Simulation summary

In2TeS5 in P-1 was studied in PET-MAD, harmonic, at constant volume, on a structure that the potential relaxed and DFT didn't, where its MLIP harmonic CV(298 K) equals 184.8 J/(mol K).

Within a learned potential, quasi-harmonic to first order, at constant pressure, on a structure that the potential relaxed and DFT didn't, Ir1 Re1 Si4 in Cmce is found to have a molar heat capacity Cp at 300 K using a machine-learning force field of 129.0 J/(mol K).

Within DFT (r2SCAN), Au2 Zr1 in P6/mmm is found to have an energy above the hull (EAH) of 68 meV/atom, a cohesive energy of the solid of 4.75 eV atom⁻¹, a N(EF) of 0.55 per eV per atom, a bare electronic specific heat coefficient γ of 3.93 mJ/(mol K²), a density of 14.5 g cm⁻³ and an E_form (SOC) of -0.606 eV atom⁻¹.

Within r2SCAN+U, Al1 Bi2 Ni1 O6 in R3 is found to have a CV,m at 50 K of 35 J/(mol K), a CV,m at 100 K of 83 J/(mol K), a CV,m at 200 K of 161 J/(mol K), a CV,m at 298 K of 200 J/(mol K), a CV,m at 600 K of 235 J/(mol K) and a CV,m at 1000 K of 244 J/(mol K).

Within DFT (r2SCAN), Al1 Cu4 in I4/m is found to have an energy above the hull (EAH) of 6 meV/atom, a cohesive energy of the solid of 3.99 eV atom⁻¹, a N(EF) of 0.28 per eV per atom, a bare electronic specific heat coefficient γ of 3.30 mJ/(mol K²) and a density of 7.83 g cm⁻³.

Al2 P2 Sr1 in P6₃/mmc was studied in DFT (r2SCAN), where its entropy of lattice vibrations at 50 K equals 8.0 J/(mol K), its entropy of lattice vibrations at 100 K equals 34.0 J/(mol K), its entropy of lattice vibrations at 200 K equals 87.5 J/(mol K), its entropy of lattice vibrations at 298 K equals 129.0 J/(mol K), its entropy of lattice vibrations at 600 K equals 210.5 J/(mol K) and its entropy of lattice vibrations at 1000 K equals 273.0 J/(mol K).

Al1 Bi1 O3 in P2₁2₁2₁ was studied in r2SCAN, harmonic, where its ratio of the frequencies just above and just below the lowest phonon gap in r2SCAN (1 for a gapless spectrum) equals 1.05, its zero-point energy (ZPE) calculated with r2SCAN equals 69.6 meV/atom and its entropy of lattice vibrations at 298 K at the r2SCAN level equals 107.0 J/(mol K).

Within DFT (r2SCAN), Co1 Ge1 Mg1 Ru1 in F4̄3m is found to have an energy above the hull (EAH) of 166 meV/atom, a cohesive energy of the solid of 4.26 eV atom⁻¹, a N(EF) of 0.28 per eV per atom, a bare electronic specific heat coefficient γ of 2.68 mJ/(mol K²) and a density of 8.14 g cm⁻³.

Y5RhIn2 in Pbam was studied in DFT (r2SCAN), where its energy above the hull (EAH) equals 36 meV/atom, its cohesive energy of the solid equals 4.45 eV atom⁻¹, its N(EF) equals 0.67 per eV per atom, its bare electronic specific heat coefficient γ equals 12.56 mJ/(mol K²) and its density equals 5.92 g cm⁻³.

O12 Pu3 Sr5 in P6̄2m was studied in DFT (r2SCAN), where its energy above the hull (EAH) equals 1 meV/atom, its cohesive energy of the solid equals 5.87 eV atom⁻¹, its N(EF) equals 0.11 per eV per atom, its bare electronic specific heat coefficient γ equals 5.2 mJ/(mol K²), its density equals 7.19 g cm⁻³ and its E_form (SOC) equals -3.274 eV atom⁻¹.

Within DFT (r2SCAN), In1 Sr4 Zn2 in R3̄m is found to have an energy above the hull (EAH) of 79 meV/atom, a cohesive energy of the solid of 2.02 eV atom⁻¹, a N(EF) of 0.78 per eV per atom, a bare electronic specific heat coefficient γ of 12.88 mJ/(mol K²) and a density of 4.05 g cm⁻³.

Within DFT (r2SCAN), ZnGa5Al4 in I4 is found to have an energy above the hull (EAH) of 141 meV/atom, a cohesive energy of the solid of 2.86 eV atom⁻¹, a N(EF) of 0.37 per eV per atom, a bare electronic specific heat coefficient γ of 8.6 mJ/(mol K²) and a density of 4.83 g cm⁻³.